{"formula": "F2 O3 Se1 Zn2", "sg": "Pnma", "case": "at 300 kelvin", "xc": "r2SCAN meta-GGA", "median free path (heat carriers) [nm]": 23, "median speed (heat carriers) [km/s]": 2.6, "median lifetime (heat carriers) [ps]": 8.5}
{"formula": "BiSc2IrO8", "sg": "Cmmm", "case": "at 600 K", "xc": "r2SCAN meta-GGA", "median free path (heat carriers) [nm]": 26, "median speed (heat carriers) [km/s]": 3.3, "median lifetime (heat carriers) [ps]": 7.9}
{"formula": "Mg1 O1", "sg": "Ibam", "case": "at 300 kelvin", "xc": "r2SCAN meta-GGA", "median free path (heat carriers) [nm]": 91, "median speed (heat carriers) [km/s]": 5.1, "median lifetime (heat carriers) [ps]": 16}
{"formula": "bismuthinite (Bi2S3)", "sg": "Pnma", "case": "at 300 kelvin", "xc": "r2SCAN+rVV10", "median free path (heat carriers) [nm]": 15, "median speed (heat carriers) [km/s]": 1.5, "median lifetime (heat carriers) [ps]": 10}
{"formula": "Hf1 O4 Zn2", "sg": "C2/m", "case": "at 600 kelvin", "xc": "r2SCAN meta-GGA", "median free path (heat carriers) [nm]": 29, "median speed (heat carriers) [km/s]": 2.7, "median lifetime (heat carriers) [ps]": 10}
{"formula": "I4 Pb1 Sr4", "sg": "C2/m", "case": "at 300 kelvin", "xc": "r2SCAN+rVV10", "median free path (heat carriers) [nm]": 24, "median speed (heat carriers) [km/s]": 1.3, "median lifetime (heat carriers) [ps]": 15}
{"formula": "TaIr7", "sg": "Fm-3m", "case": "at 600 K", "xc": "r2SCAN meta-GGA", "median free path (heat carriers) [nm]": 18, "median speed (heat carriers) [km/s]": 2.1, "median lifetime (heat carriers) [ps]": 8.8}
{"formula": "arsenopyrite-type IrN2", "case": "at 300 kelvin", "xc": "r2SCAN meta-GGA", "median free path (heat carriers) [nm]": 300, "median speed (heat carriers) [km/s]": 3.6, "median lifetime (heat carriers) [ps]": 72}
{"formula": "Hf1 Mg1 O3", "sg": "R3c", "case": "at 600 kelvin", "xc": "r2SCAN meta-GGA", "median free path (heat carriers) [nm]": 30, "median speed (heat carriers) [km/s]": 3.2, "median lifetime (heat carriers) [ps]": 8.9}
{"formula": "SnP2O6F2", "sg": "P-3", "case": "at 600 K", "xc": "r2SCAN+rVV10", "median free path (heat carriers) [nm]": 16, "median speed (heat carriers) [km/s]": 3.1, "median lifetime (heat carriers) [ps]": 4.5}
{"formula": "ζ-V2O5", "sg": "C2/m", "case": "at 300 kelvin", "xc": "r2SCAN meta-GGA", "median free path (heat carriers) [nm]": 26, "median speed (heat carriers) [km/s]": 2.9, "median lifetime (heat carriers) [ps]": 7.4}
{"formula": "O5 Pd1 Te2", "sg": "C2/c", "case": "at 300 kelvin", "xc": "r2SCAN+rVV10", "median free path (heat carriers) [nm]": 16, "median speed (heat carriers) [km/s]": 2.0, "median lifetime (heat carriers) [ps]": 7.8}